Computed values

Calculations on Co3Ni2Pt (P-1) with r2SCAN yield a conventional cell volume (12 atoms) of 138.6 Å³ and a volume per atom of 11.55 Å³.

With r2SCAN, we obtain for La2MnCo3 (Cmcm, orthorhombic) a cell volume of 427.9 Å³ and a number of atoms in the cell of 24.

Calculations on Ga2GeSiO7 (Cm, monoclinic) with LDA (remark: doubtful: it relaxed to a cell whose proportions differ from the given one's by over 8%) yield a volume of the unit cell of 231.6 Å³, a number of formula units Z of 2 and a volume per atom of 10.53 Å³.

With HSE06, we obtain for Ba3Sn2O7 (I4/mmm) a unit cell volume (24 atoms) of 368.4 Å³ and a volume per atom of 15.35 Å³.

Calculations on Co3Ni3BP2 (P-62m) with r2SCAN yield a unit-cell volume of 89.28 Å³, a number of atoms in the cell of 9 and a volume per atom of 9.920 Å³.

Calculations on TiCoCu (I4mm, tetragonal) with MACE-MPA-0 (machine-learned potential) yield a cell volume V of 77.74 Å³ and a number of atoms in the cell of 6.

Calculations on SnGeSSe (Pmn21, orthorhombic) with rVV10 yield a volume of the unit cell of 203.9 Å³ and a number of formula units Z of 2.

With r2SCAN, we obtain for KIBr2 (R-3m, rhombohedral) a unit cell volume (hexagonal axes, 12 atoms) of 584.2 Å³.

With PBEsol, we obtain for MgZn2SeTe2 (Cm, monoclinic) a unit cell volume (24 atoms) of 660.5 Å³.

Calculations on Ti3Pt2Au (P4/mmm, tetragonal) with OFR2 yield a cell volume (6 atoms) of 95.07 Å³ and a volume per atom of 15.84 Å³.

Calculations on SrRuZn (P-6m2) with HSEsol (remark: doubtful: it relaxed to a cell whose proportions differ from the given one's by over 8%) yield a unit cell volume of 65.09 Å³, a number of atoms in the cell of 3 and a volume per atom of 21.70 Å³.

With r2SCAN, we obtain for Mo2Fe3Si (P63/mmc) a cell volume of 152.5 Å³ and a number of formula units Z of 2.

Calculations on sillenite Bi12AlO20 with r2SCAN yield a conventional cell volume (Z = 2) of 1032 Å³.

Calculations on H3SBr (R3m) with HSE06+D3 yield a volume of the unit cell (hexagonal axes) of 236.9 Å³ and a number of formula units Z of 3.

Calculations on BaAl2As2 (P21/c, monoclinic) with LDA yield a volume of the unit cell (20 atoms) of 488.6 Å³.

Calculations on SiPb (I-4m2, tetragonal) with PBE yield a volume of the unit cell of 100.8 Å³ and a number of formula units Z of 2.

Calculations on Mg2Sc2Pd3Pt9 (Fmm2) with PET-OMAD-S (machine-learned potential) yield a volume of the conventional unit cell of 969.0 Å³ and a number of atoms in the cell of 64.

Calculations on AgAl4Si (I41/amd, tetragonal) with r2SCAN yield a unit cell volume of 438.5 Å³ and a number of formula units Z of 4.

Calculations on InGaAlAs3 (P3m1) with PBE yield a unit cell volume of 153.5 Å³, a number of atoms in the cell of 6 and a volume per atom of 25.59 Å³.

Calculations on Ga5AlSb6 (P3m1) with PBEsol yield a unit cell volume of 343.3 Å³, a number of formula units Z of 1 and a volume per atom of 28.61 Å³.

With r2SCAN, we obtain for RbNaS (P4/nmm, tetragonal) a conventional cell volume of 166.8 Å³ and a number of atoms in the cell of 6.

With PET-OMat-S (machine-learned potential), we obtain for Na2In3Sn2Pb (Pmmm, orthorhombic) a unit cell volume of 218.0 Å³, a number of atoms in the cell of 8 and a volume per atom of 27.26 Å³.

Calculations on AgInCl4 (P-1, triclinic) with PBE+D3(BJ) yield a conventional cell volume of 150.4 Å³, a number of atoms in the cell of 6 and a volume per atom of 25.07 Å³.

With PBEsol, we obtain for KCaTa2O6 (Fm-3m, cubic) a unit cell volume (Z = 4) of 507.1 Å³ and a volume per atom of 12.68 Å³.